Computed values

mBEEF run on TbPtC2 (space group Amm2, orthorhombic), -1% uniaxial deformation along [100] finished: magnetic moment = 1.44 μB/atom
r2SCAN+U run on Na2CrMoO4 (space group P2/m, monoclinic) finished: electrons per atom (filled shells, Cr 3d) = 4.1, band centre from the valence band top (filled shells, Cr 3d) = -2.58 eV, electrons per atom (filled shells, Mo 4d) = 4.1, band centre from the valence band top (filled shells, Mo 4d) = -2.75 eV, electrons per atom (filled shells, O 2p) = 5.1, band centre from the valence band top (filled shells, O 2p) = -3.69 eV
HSE06+SOC run on Sb4SiTe7 (space group P-3m1, trigonal) finished: undoped Seebeck coefficient with scattering by density of states (300 K) = 100 μV/K, undoped Seebeck coefficient with scattering by density of states (600 K) = 58 μV/K, undoped Seebeck coefficient with scattering by density of states (900 K) = 37 μV/K
r2SCAN+rVV10 run on FeSb8(BF4)7F36 (space group Pm, monoclinic) finished: formation energy = -2.61 eV/atom